DFT results

r2SCAN+rVV10 predicts that K₂LiEuCl₆ (space group Fm-3m) has an energy above the hull (EAH) of 73 meV per atom, an atomization energy per atom of 3.64 eV atom⁻¹ and a density of 2.76 g/cm3.
r2SCAN+rVV10 gives Ba₅P₂OSe (space group Cmc2₁) an energy above the hull (EAH) of 43 meV per atom, an atomization energy per atom of 4.47 eV atom⁻¹ and a density of 4.87 g/cm3.
r2SCAN+rVV10 predicts that C₁₆H₁₃CuIN₂P (space group P-1) has an energy above the hull (EAH) of 213 meV per atom, an atomization energy per atom of 5.06 eV atom⁻¹, a density of 2.00 g/cm3 and a SOC-corrected formation energy of 0.010 eV atom⁻¹.
DFT (r2SCAN) gives SrTeF6 (space group C2/m) an energy above the hull (EAH) of 137 meV per atom, an atomization energy per atom of 4.04 eV atom⁻¹, a density of 4.37 g/cm3 and a SOC-corrected formation energy of -2.861 eV atom⁻¹.
DFT (r2SCAN) predicts that CrGeOS (space group Cm) has an energy above the hull (EAH) of 377 meV per atom, an atomization energy per atom of 4.22 eV atom⁻¹ and a density of 4.07 g/cm3.
r2SCAN+rVV10 predicts that K₂Na₂CeS₄ (space group C2/m) has an energy above the hull (EAH) of 54 meV per atom, an atomization energy per atom of 3.91 eV atom⁻¹ and a density of 2.51 g/cm3.
r2SCAN+rVV10 gives Rb₂HfAs₂S₆ (space group P-3) an energy above the hull (EAH) of 0.0 meV per atom, an atomization energy per atom of 4.08 eV atom⁻¹, a density of 3.93 g/cm3 and a SOC-corrected formation energy of -1.083 eV atom⁻¹.
r2SCAN+rVV10 gives Ba₃TaAs₃O (space group Pnma) an energy above the hull (EAH) of 0.0 meV per atom, an atomization energy per atom of 5.08 eV atom⁻¹, a density of 5.47 g/cm3 and a SOC-corrected formation energy of -1.703 eV atom⁻¹.
r2SCAN+rVV10 predicts that TlAgCdCl₆ (space group P-31c) has an energy above the hull (EAH) of 2 meV per atom, an atomization energy per atom of 2.68 eV atom⁻¹, a density of 4.72 g/cm3 and a SOC-corrected formation energy of -1.032 eV atom⁻¹.
r2SCAN+rVV10 gives Rb₂AsP₂ (space group Fmmm) an energy above the hull (EAH) of 14 meV per atom, an atomization energy per atom of 2.91 eV atom⁻¹ and a density of 3.17 g/cm3.
r2SCAN+rVV10 predicts that C₁₄H₁₂N₂O₄ (space group P-1) has an energy above the hull (EAH) of 216 meV per atom, an atomization energy per atom of 5.16 eV atom⁻¹ and a density of 1.57 g/cm3.
r2SCAN+U predicts that Li₂Fe₃SnO₈ (space group Cc) has an energy above the hull (EAH) of 44 meV per atom, a density of 4.85 g/cm3 and a SOC-corrected formation energy of -1.798 eV atom⁻¹.
r2SCAN+U gives Na₂RaFeV₂O₈ (space group C2/m) an energy above the hull (EAH) of 0.0 meV per atom, a density of 4.70 g/cm3 and a SOC-corrected formation energy of -2.449 eV atom⁻¹.
r2SCAN+rVV10 predicts that SrAgSb (space group P2₁/m) has an energy above the hull (EAH) of 44 meV per atom, an atomization energy per atom of 3.46 eV atom⁻¹, a density of 6.53 g/cm3 and a SOC-corrected formation energy of -0.825 eV atom⁻¹.
DFT (r2SCAN) predicts that vanadium dioxyfluoride (space group P1) has an energy above the hull (EAH) of 36 meV per atom, an atomization energy per atom of 5.41 eV atom⁻¹ and a density of 3.46 g/cm3.
DFT (r2SCAN) gives Na₆SbO₅I (space group F-43m) an energy above the hull (EAH) of 58 meV per atom, an atomization energy per atom of 3.50 eV atom⁻¹, a density of 3.28 g/cm3 and a SOC-corrected formation energy of -1.616 eV atom⁻¹.